BaMgSbAs (I4/mmm)
functional: r2SCAN+rVV10
crystal density: 5.13 g/cm^3
ΔE vs. competing phases: 12 meV/atom
E<sub>coh</sub>: 3.52 eV per atom
Fermi-level density of states: 0.11 per eV per atom

rubidium disulfide (P-62m)
functional: r2SCAN+rVV10
crystal density: 2.88 g/cm^3
ΔE vs. competing phases: -33 meV/atom
E<sub>coh</sub>: 3.06 eV per atom
measured: Rb2S2 (phase not stated): density = 2.79 g/cm³

GaIr<sub>3</sub>Ba<sub>4</sub> (P-3m1)
functional: DFT-r2SCAN
crystal density: 8.12 g/cm^3
ΔE vs. competing phases: 13 meV/atom
E<sub>coh</sub>: 4.43 eV per atom
Fermi-level density of states: 0.35 per eV per atom

ZnCdZr (P6<sub>3</sub>/mmc)
functional: DFT-r2SCAN
crystal density: 7.79 g/cm^3
E<sub>coh</sub>: 2.93 eV per atom
Fermi-level density of states: 0.714 per eV per atom

Ni<sub>2</sub>ThSi<sub>2</sub> (I4/mmm)
functional: DFT-r2SCAN
crystal density: 8.57 g/cm^3
ΔE vs. competing phases: 122 meV/atom
E<sub>coh</sub>: 5.66 eV per atom
Fermi-level density of states: 0.45 per eV per atom
measured: density = 8.49 g/cm³ (ThCr2Si2 type, X-ray density, X-ray diffraction)

BePtZr (P6<sub>3</sub>/mmc), no spin
functional: DFT-r2SCAN
crystal density: 10.39 g/cm^3
E<sub>coh</sub>: 5.87 eV per atom
Fermi-level density of states: 0.59 per eV per atom

magnesium chloride fluoride (P4/nmm)
functional: rev-vdW-DF2
crystal density: 2.85 g/cm^3
ΔE vs. competing phases: 170 meV/atom

Li5Fe3O8 (C2/m)
functional: r2SCAN+U
crystal density: 3.94 g/cm^3
ΔE vs. competing phases: 28 meV/atom

ZnAu<sub>2</sub>Pd (P4/mmm)
functional: DFT-r2SCAN
crystal density: 14.86 g/cm^3
ΔE vs. competing phases: -14 meV/atom
E<sub>coh</sub>: 3.42 eV per atom
Fermi-level density of states: 0.17 per eV per atom

Zn<sub>3</sub>Cu<sub>4</sub> (R-3m)
functional: DFT-r2SCAN
crystal density: 8.70 g/cm^3
ΔE vs. competing phases: 15 meV/atom
E<sub>coh</sub>: 2.94 eV per atom
Fermi-level density of states: 0.25 per eV per atom

AlGaCu<sub>2</sub>Se<sub>4</sub> (I-4)
functional: DFT-r2SCAN
crystal density: 5.16 g/cm^3
ΔE vs. competing phases: 1 meV/atom
E<sub>coh</sub>: 3.70 eV per atom

AuBaSi (P6<sub>3</sub>/mmc)
functional: r2SCAN+rVV10
crystal density: 7.50 g/cm^3
ΔE vs. competing phases: 51 meV/atom
E<sub>coh</sub>: 4.27 eV per atom
Fermi-level density of states: 0.68 per eV per atom

Zr<sub>3</sub>ON<sub>2</sub>S<sub>2</sub> (R-3m)
functional: r2SCAN+rVV10
crystal density: 5.16 g/cm^3
ΔE vs. competing phases: 43 meV/atom
E<sub>coh</sub>: 6.86 eV per atom

strontium nitrate (Pa-3)
functional: r2SCAN+rVV10
crystal density: 3.08 g/cm^3
ΔE vs. competing phases: -354 meV/atom
E<sub>coh</sub>: 4.41 eV per atom
measured: density = 2.99 g/cm³ (288 to 298 K)

CsLi2AgPo2 (C2/m)
functional: r2SCAN+rVV10
crystal density: 5.91 g/cm^3
E<sub>coh</sub>: 2.82 eV per atom

cesium tin chloride (P2<sub>1</sub>/c)
functional: DFT-PBE
crystal density: 3.07 g/cm^3
ΔE vs. competing phases: -22 meV/atom
E<sub>coh</sub>: 3.13 eV per atom
measured: density = 3.46 g/cm³ (monoclinic, single crystal, X-ray density)

OsFeMnNaO<sub>6</sub> (R3)
functional: DFT-r2SCAN
crystal density: 6.65 g/cm^3
ΔE vs. competing phases: 87 meV/atom
E<sub>coh</sub>: 5.00 eV per atom
Fermi-level density of states: 0.17 per eV per atom

Pb<sub>6</sub>IrSr<sub>2</sub> (Fm-3m)
functional: DFT-r2SCAN
crystal density: 9.74 g/cm^3
E<sub>coh</sub>: 3.32 eV per atom
Fermi-level density of states: 0.798 per eV per atom

silver trifluoride (C2/c)
functional: DFT-r2SCAN
crystal density: 4.80 g/cm^3
E<sub>coh</sub>: 2.53 eV per atom

V<sub>3</sub>FeO<sub>9</sub> (P6<sub>3</sub>/m)
functional: r2SCAN+U
crystal density: 2.44 g/cm^3
ΔE vs. competing phases: 32 meV/atom

CuCsO<sub>2</sub> (Cmcm)
functional: DFT-r2SCAN
crystal density: 4.33 g/cm^3
ΔE vs. competing phases: -80 meV/atom
E<sub>coh</sub>: 3.71 eV per atom

Zr<sub>3</sub>KAsS<sub>4</sub> (P2/m)
functional: r2SCAN+rVV10
crystal density: 3.89 g/cm^3
ΔE vs. competing phases: 38 meV/atom
E<sub>coh</sub>: 5.51 eV per atom
Fermi-level density of states: 0.38 per eV per atom

Ti<sub>3</sub>La<sub>2</sub>Li<sub>2</sub>O<sub>10</sub> (I4/mmm)
functional: DFT-r2SCAN
crystal density: 5.06 g/cm^3
ΔE vs. competing phases: 15 meV/atom
E<sub>coh</sub>: 6.50 eV per atom

monoclinic potassium chlorate
functional: vdW-DF3-opt2
crystal density: 2.43 g/cm^3
measured: density = 2320 kg/m³ (298 K)

Be<sub>3</sub>Ni (P6<sub>3</sub>/mmc), no spin
functional: DFT-r2SCAN
crystal density: 4.26 g/cm^3
E<sub>coh</sub>: 4.29 eV per atom
Fermi-level density of states: 0.29 per eV per atom

K4SeS2 (R-3m)
functional: r2SCAN+rVV10
crystal density: 2.29 g/cm^3
ΔE vs. competing phases: 54 meV/atom
E<sub>coh</sub>: 2.93 eV per atom

LiSiBO<sub>4</sub> (Pc)
functional: DFT-r2SCAN
crystal density: 2.77 g/cm^3
E<sub>coh</sub>: 6.17 eV per atom

In2GaN3 (P-3m1)
functional: DFT-PBEsol
crystal density: 8.206 g/cm^3
avg. NN distance r<sub>NN</sub>: 2.234 Å
lattice constant a: 3.189 Å
unit-cell edge length c: 7.842 Å
avg. NN distance at the In site (6 neighbors): 2.302 Å

Ba2CaMoO6 (C2/m)
functional: r2SCAN+U
crystal density: 5.70 g/cm^3
ΔE vs. competing phases: -49 meV/atom

ThP<sub>2</sub>O<sub>6</sub>Cl<sub>2</sub> (P2<sub>1</sub>/c)
functional: r2SCAN+rVV10
crystal density: 4.21 g/cm^3
ΔE vs. competing phases: 34 meV/atom
E<sub>coh</sub>: 5.68 eV per atom

AlBeNi<sub>2</sub> (Fm-3m)
functional: DFT-r2SCAN
crystal density: 6.15 g/cm^3
E<sub>coh</sub>: 4.68 eV per atom
Fermi-level density of states: 0.51 per eV per atom

In<sub>4</sub>P<sub>3</sub>Bi (P-43m)
functional: DFT-PBEsol
crystal density: 5.605 g/cm^3
avg. NN distance r<sub>NN</sub>: 2.613 Å
lattice constant a: 6.087 Å
avg. NN distance at the Bi site (4 neighbors): 2.793 Å